Simulation summary

* Sc2HfSe4 (space group Cmmm, orthorhombic): Ziman's formula (on r2SCAN's electron-phonon coupling, with PBEsol's spin-orbit correction) d ln ρ_e-ph/dT at T = 300 K (r2SCAN, SOC-corrected where applicable) 0.349 % per K
* IGZO (space group R3m, rhombohedral), Hf(Ga): HSE06 (remark: further charges may be stable) (+/0) defect level above the top of the valence band 3.00 eV, (+/0) defect level below the bottom of the conduction band 0.03 eV
* Li2TaO3 (space group C2/m, monoclinic): HSE06+SOC σ/τ in the direction of maximum conductivity at zero doping and T = 900 K 0.0016 ×10¹⁸ per Ω m s, electrical conductivity divided by relaxation time (undoped, second-best conducting axis, 900 K) 0.0011 ×10¹⁸ per Ω m s, lowest principal conductivity over scattering time at 900 K without doping 0.00094 ×10¹⁸ per Ω m s
* Cu2BS3 (space group Cc, monoclinic), evaluated at temperature T = 600 K: r2SCAN (remark: metallic, and in good metals electrons carry most of the heat; the lattice part leaves out scattering by electrons, so may be too high) lattice thermal conductivity κ_L of an individual 100 nm crystallite along the a axis 2.6 W/m-K, lattice contribution to the thermal conductivity along b within one grain of size 100 nm 2.4 W/m-K, intragrain lattice thermal conductivity along c for a grain size of 100 nm 2.8 W/m-K
* AlLuSiOxNy glass (Al:Lu:Si = 56:33:11, O:N = 50:50): r2SCAN+rVV10 (remark: a learned potential made the glass) electronic dielectric constant ε_el 4.06, ε_static 13.8
* La2O3(0001) [P-3m1] on top of Ca5P3O12F(11-20) [P6_3/m]: r2SCAN+rVV10 with HSE06 band edges valence band lineup (film measured from the substrate) 1.71 eV, conduction band lineup (film measured from the substrate) -0.565 eV
* FeWN2 (space group P6_3/mmc, hexagonal): r2SCAN cohesive energy including spin-orbit coupling 5.83 eV atom⁻¹
* KNaBe2F6 (space group C2/c): r2SCAN 11 component of the elastic stiffness tensor in Voigt notation 72.8 GPa, 12 component of the elastic stiffness tensor in Voigt notation 34.7 GPa, 13 component of the elastic stiffness tensor in Voigt notation 22.9 GPa, 22 component of the elastic stiffness tensor in Voigt notation 66.5 GPa, 23 component of the elastic stiffness tensor in Voigt notation 24.9 GPa, 33 component of the elastic stiffness tensor in Voigt notation 103 GPa
* rubidium germanium tribromide (space group Pna2_1, orthorhombic): r2SCAN+SOC energy separation of the spin-split valence bands 0.00 meV, spin-splitting coefficient α_VB 0.10 eV Å, spin splitting of the conduction band 21 meV, CB spin-splitting coefficient α 0.31 eV Å
* NiAu2In, thin film exposing the (100) face, ~8 Å thick ({110} of the parent tetragonal lattice), outermost In replaced by Sn: HSE06 electron work function 4.74 eV
* YScAuIn (space group F-43m): r2SCAN reflectance at 450 nm 44 %, reflectance at 550 nm 42 %, reflectance at 633 nm 43 %, reflectance at 650 nm 44 %
* Ba2Ca4N (space group I4/mmm, tetragonal): r2SCAN intraband plasma frequency 1.33 eV, r.m.s. Fermi speed 2.21 ×10⁵ m/s, ρ_0 × λ 64.8 ×10⁻¹⁶ Ω m², minimum plasma energy ħω_p 0.38 eV, largest principal value of ω_p 1.61 eV, ρλ along the most favorable axis 45.2 ×10⁻¹⁶ Ω m²